## RhCuAg4 in Pmmm, no. 47
N12 results
net magnetic moment: 0.42 μB per formula unit

## Ac2NpO6 in Pnnm, no. 58
r²SCAN results
total spin moment: 1.00 μB/formula unit

## ScMnGe in P4/nmm, no. 129
r²SCAN results
remark: other calculations of this phase find no net moment
total magnetic moment: 3.75 μB/formula unit

## Co2AgCu in I4/mmm, no. 139
vdW-DF results
remark: another spin order may be lower
magnetic moment per formula unit: 3.40 μB

## Zr3Ta2Si3O in P6_3/mcm, no. 193
r²SCAN results
total magnetic moment per formula unit: 0.00 μB

## K2C2O5 in Imm2, no. 44
r²SCAN results
total spin moment per formula unit: 0.00 μB

## Zn3ZrO5 in P6_3/mmc, no. 194
r²SCAN results
magnetic moment per formula unit: 0.00 μB

## V2Zr3S3Se7 in P3m1, no. 156
v2-sregTM results
remark: another spin order may be lower
net magnetic moment: 2.23 μB/formula unit

## NaCl-type CeS
r²SCAN results
total magnetic moment: 0.00 μB/formula unit

## BaGe2P2 in P4_2mc, no. 105
r²SCAN+rVV10 results
total spin moment per formula unit: 0.00 μB

## Ba2RuFeO6 in P-3m1, no. 164
r²SCAN results
remark: another spin order may be lower
magnetic moment per formula unit: 2.0 μB

## Ni2SnSe3 in P2_1, no. 4
r²SCAN results
magnetic moment: 0.00 μB/formula unit

## Y2WO6 in P212121
HSE06 results
net magnetic moment: 0.00 μB per formula unit

## Mo2O3(OH) in P1, no. 1
r²SCAN+U results
total magnetization: 0.00 μB per formula unit

## KGeSiH in P3m1, no. 156
r²SCAN+rVV10 results
total spin moment: 0.00 μB/formula unit

## Sr4MnRe3Si4 in I-42m, no. 121
N12 results
remark: not the ground state
total spin moment: 3.41 μB/formula unit